orthorhombic ScTi2Pt2In3 (Amm2) was studied in DFT (r2SCAN), where its ħω_p (intraband, unscreened) equals 3.27 eV, its smallest principal Drude plasma energy ħω_p equals 2.03 eV, its first (lowest) plasmon energy equals 12.94 eV, its opaque-surface solar absorptance α_sol equals 41 %, its fraction of daylight transmitted by a 10-nm-thick film equals 19 % and its spectral extent of optical hyperbolicity equals 0.05 eV.
tetragonal V5Mo4Co (P4/mmm) was studied in DFT (r2SCAN), where its ħω_p (intraband, unscreened) equals 5.51 eV, its smallest principal Drude plasma energy ħω_p equals 4.41 eV, its first (lowest) plasmon energy equals 11.59 eV, its plasmonic quality factor −ε_1/ε_2 at 633 nm equals 0.09, its opaque-surface solar absorptance α_sol equals 34 % and its fraction of daylight transmitted by a 10-nm-thick film equals 16 %.
Sc4RhZn2Ga (R-3m) was studied in DFT (r2SCAN), where its ħω_p (intraband, unscreened) equals 3.48 eV, its smallest principal Drude plasma energy ħω_p equals 3.26 eV, its first (lowest) plasmon energy equals 13.62 eV, its opaque-surface solar absorptance α_sol equals 46 %, its fraction of daylight transmitted by a 10-nm-thick film equals 33 % and its spectral extent of optical hyperbolicity equals 0.00 eV.
Nd2AuP3 (Pnma) was studied in DFT (r2SCAN), where its ħω_p (intraband, unscreened) equals 1.39 eV, its smallest principal Drude plasma energy ħω_p equals 0.98 eV, its first (lowest) plasmon energy equals 16.21 eV, its opaque-surface solar absorptance α_sol equals 55 %, its fraction of daylight transmitted by a 10-nm-thick film equals 26 % and its spectral extent of optical hyperbolicity equals 0.00 eV.